Calculations on ZnCoAl4O8 (space group F-43m) with r²SCAN+U yield a nearest-neighbour bond length d(Al–O) of 1.91 Å, a nearest-neighbour bond length d(Zn–O) of 1.95 Å and a nearest-neighbour bond length d(Co–O) of 1.96 Å.
Calculations on C12H12N4O7 (space group P2_1) with r²SCAN+rVV10 yield a nearest-neighbour bond length d(H–N) of 1.03 Å, a nearest-neighbour bond length d(H–O) of 1.03 Å, a nearest-neighbour bond length d(C–H) of 1.08 Å, a nearest-neighbour bond length d(C–O) of 1.23 Å, a nearest-neighbour bond length d(O–N) of 1.23 Å and a nearest-neighbour bond length d(C–N) of 1.34 Å.
With r²SCAN+rVV10, we obtain for the potassium lead uranium sulfide K3Pb2US6 (space group C2/m) a nearest-neighbour bond length d(U–S) of 2.65 Å, a nearest-neighbour bond length d(Pb–S) of 2.96 Å and a nearest-neighbour bond length d(K–S) of 3.11 Å.
Calculations on the magnesium chromium fluoride MgCrF6 (space group P312) with r²SCAN+U yield a nearest-neighbour bond length d(Cr–F) of 1.83 Å and a nearest-neighbour bond length d(Mg–F) of 2.00 Å.
Calculations on the scandium gallium nitride Sc2GaN (space group R-3m) with DFT (r2SCAN) yield a nearest-neighbour bond length d(Sc–N) of 2.23 Å and a nearest-neighbour bond length d(Sc–Ga) of 2.91 Å.
Calculations on LaYCuZn (space group P4mm) with DFT (r2SCAN) yield a nearest-neighbour bond length d(Y–Cu) of 2.95 Å, a nearest-neighbour bond length d(Y–Zn) of 3.05 Å and a nearest-neighbour bond length d(La–Cu) of 3.24 Å.
Calculations on C21H14N2O3 (space group P2_1) with r²SCAN+rVV10 yield a nearest-neighbour bond length d(C–H) of 1.08 Å, a nearest-neighbour bond length d(C–O) of 1.23 Å, a nearest-neighbour bond length d(C–N) of 1.29 Å and a dNN(C–C) of 1.37 Å.
Calculations on MnFe3Al4 intermetallic (space group P4/mmm) with DFT (r2SCAN) yield a nearest-neighbour bond length d(Fe–Al) of 2.63 Å and a dNN(Mn–Mn) of 2.65 Å.
With r²SCAN+rVV10, we obtain for the rubidium lithium uranium selenide Rb2Li2USe4 (space group C2/m) a nearest-neighbour bond length d(Li–Se) of 2.54 Å, a nearest-neighbour bond length d(U–Se) of 2.83 Å and a nearest-neighbour bond length d(Rb–Se) of 3.50 Å.
Calculations on the lanthanum cobalt nitride LaCoN3 (space group P-1) with DFT (r2SCAN) yield a dNN(N–N) of 1.18 Å, a nearest-neighbour bond length d(Co–N) of 1.65 Å and a nearest-neighbour bond length d(La–N) of 2.47 Å.
With DFT (r2SCAN), we obtain for K3Na3N2O8 (space group Pbcn) a nearest-neighbour bond length d(N–O) of 1.38 Å, a nearest-neighbour bond length d(Na–O) of 2.30 Å and a nearest-neighbour bond length d(K–O) of 2.59 Å.
With DFT (r2SCAN), we obtain for the lanthanum technetium oxide La2TcO6 (space group P2_1/c) a nearest-neighbour bond length d(Tc–O) of 1.86 Å and a nearest-neighbour bond length d(La–O) of 2.38 Å.